Computed values

Ta₆W₅Ir (space group Immm, #71) by r²SCAN => K0 267 GPa
Sc2Zr (space group C2/c) by r²SCAN => bare plasma frequency ωpl 1.76 eV, root mean square (RMS) electron velocity on the Fermi surface 1.67 ×10⁵ m/s, ρλ 29.8 ×10⁻¹⁶ Ω m², lowest Drude plasma frequency 1.62 eV, largest intraband plasma frequency 1.97 eV, ρ0λ along the best axis 24.2 ×10⁻¹⁶ Ω m²
Ta₂PdS₅ (space group C2/m, #12) by r²SCAN => perceptual lightness L* 62, CIE a* -1, b* (CIELAB color) -3, C*ab 3
Hf₃C (space group Immm, #71), on the lattice of Ti3C by HSE => DOS within ~0.2 eV of EF 0.616 states/eV per atom, avg. Fermi velocity vF 3.799 10⁵ m/s
C₅H₅AgClN₅O₄ (space group P1̄, #2) by r²SCAN+rVV10 => closest N–H contact distance 1.01 Å, closest C–H contact distance 1.08 Å, closest C–N contact distance 1.32 Å, shortest N–N bond length 1.37 Å, closest O–Cl contact distance 1.44 Å, closest Ag–N contact distance 2.12 Å
TaNi₁₅Cu₄ (space group P4/mmm, #123) by r²SCAN => N_5d(EF) of Ta in states/(eV·Ta atom) 0.39, N_3d(EF) of Ni in states/(eV·Ni atom) 0.75, N_3d(EF) of Cu in states/(eV·Cu atom) 0.24
CuPt-ordered In₀.₅Ga₀.₅As, hole carriers by r²SCAN+SOC (remark: The undoped crystal's own electrons and holes change the coefficient by 10 μV/K or more up to 10¹⁸ per cm³ at 300 K, up to 10¹⁹ at 600 K and up to 10¹⁹ at 900 K, and the second set's often at heavier doping and lower temperature too. Those values, of which some even have their sign reversed, hang on the gap, and on giving electrons and holes the same relaxation time. r2SCAN usually makes a gap too narrow. HSE06 gives these bands a gap of 0.38 eV) => maximum PF/τ at 300 K with a Seebeck coefficient of at least 100 μV/K in magnitude 5.3 ×10¹⁰ W/(m K² s), maximum PF/τ at 600 K with a Seebeck coefficient of at least 100 μV/K in magnitude 22 ×10¹⁰ W/(m K² s)
PbHgSe2 (space group Amm2), at 2 GPa by r²SCAN+rVV10 => longest Se bond length in the first coordination shell 2.983 Å, volume strain εV -4.532 %
CoNi₂Zn₈ (space group Immm, #71) by r²SCAN => electronic DOS at the Fermi energy 0.25 per eV per atom
HfTi₂Mo (space group Immm, #71) by r²SCAN => N_5d(EF) of Hf in states/(eV·Hf atom) 0.69, N_3d(EF) of Ti in states/(eV·Ti atom) 1.07, N_4d(EF) of Mo in states/(eV·Mo atom) 0.52
Ba₂SnO₄(001) [I4/mmm] on a SiC(100) [F4̄3m] substrate, lattice match 2 by r²SCAN+rVV10 => minimum interfacial distance 1.64 Å
MoSe₂(0001) [P6₃/mmc]/Ca₂V₂O₇(001) [P1̄] interface by r²SCAN+rVV10 with HSE06 band edges => ΔEv (MoSe₂ relative to Ca₂V₂O₇) 2.45 eV, ΔEc (MoSe₂ relative to Ca₂V₂O₇) -0.66 eV
EuPd₂ (space group Fd3̄m, #227) by r²SCAN => electronic DOS at the Fermi energy 0.62 per eV per atom
Zr₅CdPb₃ (space group P6₃/mcm, #193) by r²SCAN => DOS(EF) (with SOC) 0.67 per eV per atom
MgAs₂ (space group I4₁22, #98), at 300 K by r²SCAN => lattice thermal conductivity κL in the a direction 6.3 W/m·K, κph ∥ b 6.3 W/m·K, lattice thermal conductivity κl in the c direction 9.2 W/m·K
Ca₃Ni₂In₃ (space group C2/m, #12) by r²SCAN => N_3d(EF) of Ca in states/(eV·Ca atom) 0.25, N_3d(EF) of Ni in states/(eV·Ni atom) 0.46, N_5s(EF) of In in states/(eV·In atom) 0.045, N_5p(EF) of In in states/(eV·In atom) 0.48
(101̄1)-oriented hexagonal Mn₃Ga surface, terminated by 2 Mn over MnGa by r²SCAN => surface formation energy 1.64 J m-2
film of LaMg₃(111) [Fm3̄m] on Ge₄As₂Te₇(0001) [R3̄m] by r²SCAN+rVV10 with HSE06 band edges (remark: this method failed a lab check: a barrier's change between two metals on one substrate) => p-SBH 0.24 eV
LiScSi2O6 (space group P21/c) by r²SCAN => valence-band hole effective mass at an angle of 4° to c 2.9 m₀, m*h,b 9.1 m₀, m* of holes at 4° from the normal to (100) 27 m₀
Ca₃TiOS₄ (space group C2/m, #12) by r²SCAN => E_f -2.37 eV atom⁻¹
C13H18O6 (space group C2) by r²SCAN+rVV10 => hole effective mass along the c axis 2.0 m₀
YMg14Ga (space group P-6m2) by r²SCAN => real dielectric function ε1(633 nm) -26, imaginary part of the dielectric constant at a wavelength of 633 nm 15
CePtSi₂ (space group Cmcm, #63) by r²SCAN => DOS(EF) (with SOC) 0.71 per eV per atom
Zr2C (space group R-3m) by r²SCAN => unscreened free-carrier plasma energy ħω_p 3.92 eV, smallest eigenvalue of the unscreened plasma frequency tensor 3.02 eV, energy of the lowest-lying plasmon 16.42 eV, fraction of incident sunlight absorbed by an opaque specimen 49 %, luminous transmittance of a 10 nm thick film 38 %, width of the photon-energy range with hyperbolic dispersion 0.00 eV
HfNbO₄ (space group P2₁/c, #14) by r²SCAN => abs(m_spin) on Nb (SOC) 0.46 Bohr magnetons
Y3Pd2In4 (space group P-6) by r²SCAN => worst-axis resistivity scaling figure of merit ρ0 × λ 68.6 ×10⁻¹⁶ Ω m²
Sc₂MgAg (space group P4mm, #99) by r²SCAN => total magnetic moment per atom 0.00 μB per atom
ordered Ba₀.₈Sr₀.₂H₂ (space group R3̄m, #166) by HSE => calculated electronic band gap 2.06 eV
CN₃SO₂F₃ (space group P2₁/c, #14) by r²SCAN+rVV10 => conduction-band density-of-states effective mass 10 m₀, effective density of states for electrons at T = 300 K 8.4e+20 cm^-3, energy of the next conduction band above the lowest one 0.00 eV, hole mass 13 m₀, DOS effective mass m*_DOS (holes) 12 m₀, effective DOS Nv (T = 300 K) 1.1e+21 cm^-3
CuPdTe₃ (space group P3m1, #156), no spin by r²SCAN+rVV10 => volume 25.4 Å^3/atom
TaNiGe (space group Pnma) by r²SCAN => mean Bader charge on tantalum atoms 1.19 e, mean Bader charge on nickel atoms -0.47 e, mean Bader charge on germanium atoms -0.72 e
Pnma LaInO3(110) on R-3m Sb2Te3(0001) by r²SCAN+rVV10 => work per unit area to separate the interface into two free surfaces 0.303 J m-2, minimum interfacial distance 3.13 Å, interface dipole potential step ΔV -0.427 eV